Calculated properties

Formula	Symmetry	Theory	Enthalpy of formation [eV atom⁻¹]
Y2FeO5	C2	r2SCAN+U	-2.99